1. Cs3MnO3 (space group P-1): r2SCAN+U elastic constant C11 58.0 GPa, elastic constant C12 21.5 GPa, elastic constant C13 23.6 GPa, elastic constant C22 46.1 GPa, elastic constant C23 24.2 GPa, elastic constant C33 48.4 GPa
2. Ti2ZnAl3 (space group Cmmm): r²SCAN elastic constant C11 210 GPa, elastic constant C12 66.0 GPa, elastic constant C13 76.6 GPa, elastic constant C22 227 GPa, elastic constant C23 70.6 GPa, elastic constant C33 192 GPa
3. Eu2Pt2In (space group C2/c): r²SCAN elastic constant C46 1.6 GPa
4. AuIrF6 (space group P-1): r²SCAN elastic constant C11 64.6 GPa, elastic constant C12 15.0 GPa, elastic constant C13 37.1 GPa, elastic constant C22 33.1 GPa, elastic constant C23 19.5 GPa, elastic constant C33 54.6 GPa
5. Ba2Pd6SnAs (space group R-3m): r²SCAN elastic constant C11 129 GPa, elastic constant C12 64.2 GPa, elastic constant C13 69.2 GPa, elastic constant C33 105 GPa, elastic constant C44 15.9 GPa, elastic constant C14 -9.0 GPa
6. Sc5Cu4Al (space group P4/mmm): r²SCAN elastic constant C11 133 GPa, elastic constant C12 69.5 GPa, elastic constant C13 75.0 GPa, elastic constant C33 126 GPa, elastic constant C44 60.7 GPa, elastic constant C66 58.6 GPa
7. SrNiIrZn (space group R3m): r²SCAN elastic constant C11 202 GPa, elastic constant C12 95.3 GPa, elastic constant C13 26.0 GPa, elastic constant C33 113 GPa, elastic constant C44 14.5 GPa, elastic constant C14 10.0 GPa
8. MnGaAlSe4 (space group I-4): r2SCAN+rVV10 and HSE06 elastic constant C11 59.6 GPa, elastic constant C12 28.0 GPa, elastic constant C13 35.6 GPa, elastic constant C33 60.1 GPa, elastic constant C44 33.1 GPa, elastic constant C66 27.2 GPa
9. RuZn2Si (space group P63/mmc): r²SCAN elastic constant C11 258 GPa, elastic constant C12 172 GPa, elastic constant C13 72.9 GPa, elastic constant C33 215 GPa, elastic constant C44 63.3 GPa
10. Gd3Ru2Ge3 (space group Cmcm): r²SCAN elastic constant C44 45.6 GPa, elastic constant C55 57.2 GPa, elastic constant C66 66.6 GPa
11. Ca3GeSi2O9 (space group P-1): r²SCAN elastic constant C45 -0.6 GPa, elastic constant C46 1.5 GPa, elastic constant C56 -0.6 GPa
12. Na5InO4 (space group Pmmn): r²SCAN elastic constant C11 90.2 GPa, elastic constant C12 33.6 GPa, elastic constant C13 42.9 GPa, elastic constant C22 96.7 GPa, elastic constant C23 35.8 GPa, elastic constant C33 89.5 GPa
13. SnP4 (space group P21/c): r²SCAN elastic constant C11 64.8 GPa, elastic constant C12 22.5 GPa, elastic constant C13 48.0 GPa, elastic constant C22 34.1 GPa, elastic constant C23 33.8 GPa, elastic constant C33 84.5 GPa
14. CaBi2RuO8 (space group P2/m): r²SCAN elastic constant C44 61.9 GPa, elastic constant C55 147 GPa, elastic constant C66 59.9 GPa, elastic constant C15 -2.1 GPa, elastic constant C25 -5.6 GPa, elastic constant C35 4.3 GPa
15. Ca2ScWO6 (space group C2/m): r2SCAN+U elastic constant C46 -13.8 GPa
16. C26H22Ag2F14O4S2 (space group P-1): r2SCAN+rVV10 elastic constant C24 3.7 GPa, elastic constant C25 1.6 GPa, elastic constant C26 -2.2 GPa, elastic constant C34 1.3 GPa, elastic constant C35 2.2 GPa, elastic constant C36 2.6 GPa
17. ScMgSb (space group P4/nmm): r²SCAN elastic constant C11 93.0 GPa, elastic constant C12 16.6 GPa, elastic constant C13 43.4 GPa, elastic constant C33 132 GPa, elastic constant C44 27.9 GPa, elastic constant C66 28.7 GPa
18. Mg2WPd9 (space group P4/mmm): r²SCAN elastic constant C11 221 GPa, elastic constant C12 152 GPa, elastic constant C13 130 GPa, elastic constant C33 208 GPa, elastic constant C44 90.6 GPa, elastic constant C66 101 GPa
19. YMgIr (space group Pnma): r²SCAN elastic constant C44 49.2 GPa, elastic constant C55 37.7 GPa, elastic constant C66 46.6 GPa
20. SmEr3S6 (space group P21/m): r²SCAN elastic constant C46 0.4 GPa
21. CaCo4O8 (space group C2/m): r2SCAN+U elastic constant C44 114 GPa, elastic constant C55 119 GPa, elastic constant C66 101 GPa, elastic constant C15 15.9 GPa, elastic constant C25 18.8 GPa, elastic constant C35 -15.7 GPa
22. Y6Zn5Sn (space group Immm): r²SCAN elastic constant C44 52.5 GPa, elastic constant C55 22.3 GPa, elastic constant C66 54.2 GPa
23. CaPd4In2Ga (space group R-3m): r²SCAN elastic constant C11 173 GPa, elastic constant C12 93.7 GPa, elastic constant C13 60.4 GPa, elastic constant C33 47.8 GPa, elastic constant C44 19.4 GPa, elastic constant C14 -3.7 GPa
24. La2Ni2Ge (space group Immm): r²SCAN elastic constant C11 137 GPa, elastic constant C12 54.2 GPa, elastic constant C13 86.2 GPa, elastic constant C22 134 GPa, elastic constant C23 64.1 GPa, elastic constant C33 104 GPa